DFT results

We ran r2SCAN on the (110) surface of Ta2NbW2Re4 (I4/mmm) and found that its E_surf is 3.2 J m⁻². When Mn2Al (I4/mmm) is calculated with r2SCAN, the modulus of elasticity in shear is 76.3 GPa, the Young's modulus E is 177 GPa, the Poisson ratio is 0.16, the theoretical density is 5.61 g cm⁻³, the K is 86.5 GPa and the universal anisotropic index is 0.84. When La₂O₉Ti₃ (P6₃/m) is calculated with r2SCAN, the O 2p PDOS per atom integrated over occupied states is 4.8 and the occupied O 2p band center relative to the valence band maximum is -1.78 eV. When Co₃Zn₅ (Cmmm) is calculated with r2SCAN, the bulk modulus B0 is 136 GPa. We ran r2SCAN on AlCu₆Si (Pmm2) and found that its Cu 3d PDOS at EF (states/eV/Cu atom) is 0.099, its Al 3p PDOS at EF (states/eV/Al atom) is 0.43 and its Si 3p PDOS at EF (states/eV/Si atom) is 0.38. We ran r2SCAN+rVV10 on a Ba₅Nb₄O₁₅(0001) [P3̄m1]/Ag₂SeO₄(001) [Fddd] junction and found that its ideal work of separation is 0.68 J m⁻², its shortest distance across the interface is 2.35 angstrom and its interface dipole potential step ΔV is -3.48 eV. When Cd₄IPTe₂ (Pmn2₁) is calculated with r2SCAN+rVV10, the bulk modulus B0 is 39 GPa. We ran r2SCAN shifted to the HSE06 gap on B₄F₂O₁₁Pr₄ (C2/c) and found that its long-wavelength refractive index is 1.84, its electronic dielectric constant is 3.39, its real part of the complex refractive index at 589 nm is 1.86, its long-wavelength birefringence is 0.035, its birefringence Δn at 589 nm is 0.036 and its Abbe number Vd is 60. When SmAuAl (Pnma) is calculated with r2SCAN, the imaginary dielectric function ε2 (interband only) at 3 eV is 8.7 and the imaginary dielectric function ε2 (interband only) at 5 eV is 8.2. When Na2Sb2SeS3 (Pm) is calculated with PBEsol, the cell volume per atom is 23 A^3/atom. When Bi₂La₂Y (P4/mbm) is calculated with r2SCAN+rVV10, the density of states at the Fermi energy including spin-orbit interaction is 0.59 per eV per atom. When AlAu₂In (P2₁/m) is calculated with r2SCAN, the C46 is 1.2 GPa. We ran r2SCAN on YScIr (Pnma) and found that its modulus of elasticity in shear is 19.0 GPa, its Young's modulus E is 53.4 GPa, its Poisson ratio is 0.41, its theoretical density is 8.21 g cm⁻³, its K is 94.4 GPa and its universal anisotropic index is 1.7. When Ba₂EuIrO₆ (C2/m) is calculated with r2SCAN, the ΔEf is -2.4 eV/atom. When Sb on Si's site next to interstitial O in zinc-blende SiGe (F-43m) (an ordered alloy) is calculated with r2SCAN, the (+1/-1) thermodynamic transition level above the valence band edge is 0.78 eV. When Au₂CdSc₄Tl (P4/mmm) (periodic 2/2 multilayer) is calculated with r2SCAN, the density of states within about 0.4 eV of the Fermi energy is 0.769 states/eV per atom. When neutral V(O) in CaCuO₇P₂ (P2₁/c) (4e site (0.5, 0.65, 0.15), under O-rich conditions) is calculated with r2SCAN, the formation energy of the unrelaxed defect is 4.79 eV and the ΔM_net is 0.0 μ_B. We ran r2SCAN on BeFe₂Si (I4/mmm) and found that its bulk modulus B0 is 144 GPa. When Ho₃Tl₄ (R3̄) is calculated with r2SCAN, the ΔEf is -0.4 eV/atom. We ran r2SCAN on Ba3Ir2O9 (R-3c) and found that its cell volume per atom is 15 A^3/atom. When YAg6Al6 (Immm) is calculated with r2SCAN, the spectral width of the hyperbolic regime is 0.00 eV and the mean interband ε″ (800–2500 nm) is 58. When double perovskite IrLa₂NiO₆ is calculated with r2SCAN+U, the magnitude of the Ni spin magnetic moment with spin-orbit coupling is 1.66 μ_B. We ran r2SCAN+rVV10 on an InGaAs₂(112) [P4̄m2] [zincblende (110)]/AgInSe₂(110) [I4̄2d] junction, fit 2 and found that its work of separation W_sep is 1.16 J m⁻², its minimum film–substrate interatomic distance is 2.46 angstrom and its interfacial dipole shift is -0.26 eV. We ran HSE06 + SOC on holes in C₆H₃Li₂N₃O₇ (P2₁) (remark: The holes are so heavy that they may hop rather than move in bands, which the calculation assumes) and found that its thermoelectric power at 600 K and a carrier density of 1e+18 cm⁻³ is 767 μV/K, its thermoelectric power at 600 K and a carrier density of 1e+19 cm⁻³ is 568 μV/K, its thermoelectric power at 600 K and a carrier density of 1e+20 cm⁻³ is 369 μV/K and its thermoelectric power at 600 K and a carrier density of 1e+21 cm⁻³ is 167 μV/K.